Simulation summary

monoclinic O7W2Y2 in C2/m, #12 was studied in r²SCAN+U (remark: the magnetic order is undecided), where its total magnetic moment equals 0.00 μB/formula unit.
half-Heusler AlLiSi was studied in HSE06, where its net magnetic moment equals 0.00 μB per formula unit.
monoclinic FePTe in P2_1/c, #14 was studied in r²SCAN, where its net moment equals 0.00 μB/formula unit.
Within r²SCAN, orthorhombic Hf2NbRe3 in Amm2, #38 is found to have a total spin moment per formula unit of 0.00 μB.
Within HSE06+D3, RbNbSBr4 in C2 is found to have a magnetic moment of 0.00 μB/formula unit.
orthorhombic Ni3P2Y in Pmmn, #59 was studied in r²SCAN, where its total magnetic moment equals 0.00 μB/formula unit.
tetragonal AuGa4Zn4 in I4/mmm, #139 was studied in r²SCAN, where its magnetic moment per formula unit equals 0.00 μB.
Within r²SCAN, FeRhIr4 in Amm2 (remark: another spin order may be lower) is found to have a net magnetic moment per f.u. of 3.14 μ_B.
orthorhombic AlCuS4Sn in Imma, #74 was studied in r²SCAN, where its total spin moment equals 0.00 μB/formula unit.
Within r²SCAN, monoclinic La5O12Os2 in C2/m, #12 is found to have a total magnetic moment of 0.00 μB per formula unit.
chalcopyrite ZnSiAs2 in I-42d was studied in HSE06+D3, where its net magnetic moment equals 0.00 μB/formula unit.
Within r²SCAN+rVV10, rhombohedral BrFGa6La4 in R3m, #160 is found to have a total magnetic moment per formula unit of 0.00 μB.
monoclinic O6Rh3Sr in C2/m, #12 was studied in r²SCAN (remark: the magnetic order is undecided), where its total spin moment per formula unit equals 0.57 μB.
Within r²SCAN+rVV10, orthorhombic BeS4Zn3 in Pmn2_1, #31 is found to have a net moment of 0.00 μB/formula unit.
Co6B in P2/c was studied in r²SCAN, where its magnetic moment equals 10.07 μB/formula unit.
NaPtH2 in P4/mmm was studied in r²SCAN, where its total magnetic moment equals 0.00 μB per formula unit.
monoclinic AsAuGe in C2, #5 was studied in r²SCAN+rVV10, where its total spin moment per formula unit equals 0.00 μB.
Within r²SCAN, hexagonal NRuV2 in P6_3/mmc, #194 is found to have a total spin moment per formula unit of 0.00 μB.
Within r²SCAN+rVV10, monoclinic H3Mn3NSe3 in P2_1/m, #11 is found to have a magnetic moment of 0.00 μB/formula unit.
stannite-type CuInSe4Zn2 was studied in r²SCAN+rVV10, where its net moment equals 0.00 μB/formula unit.
LaRh2Ge2 in P4/nmm was studied in r²SCAN, where its net magnetic moment equals 0.00 μB per formula unit.
triclinic C12FrN12O11Rb11S in P1, #1 was studied in r²SCANh, where its net moment per formula unit equals 0.00 μB.
cubic BaO3U was studied in r²SCAN, where its net moment per formula unit equals 2.0 μB.
MnP-type CoP was studied in r²SCAN, where its net moment equals 0.29 μB/formula unit.
hexagonal Co4Fe3Pd in P-6m2, #187 was studied in LDA (remark: another spin order may be lower), where its magnetic moment equals 12.93 μB per formula unit.
Within r²SCAN+rVV10, monoclinic Co2SSe3 in C2/m, #12 is found to have a total spin moment of 0.00 μB per formula unit.
orthorhombic AlCl4Li in Pmn2_1, #31 was studied in r²SCAN+rVV10, where its magnetic moment equals 0.00 μB per formula unit.
tetragonal Al3Li4Zn in P-4m2, #115 was studied in r²SCAN, where its net magnetic moment equals 0.00 μB per formula unit.
Within r²SCAN, triclinic Hf7O16Rh in P1, #1 (remark: the magnetic order is undecided) is found to have a total spin moment of 1.00 μB per formula unit.
Within r²SCAN, cubic AlCa7 in Fm-3m, #225 is found to have a total spin moment of 0.00 μB per formula unit.
cubic SnTi3 in Pm-3m, #221 was studied in r²SCAN+rVV10, where its magnetic moment equals 3.95 μB per formula unit.
Within GGA-PBE, tetragonal CoIrRu in I4mm, #107 (remark: doubtful; another spin order may be lower) is found to have a total magnetic moment of 0.95 μB per formula unit.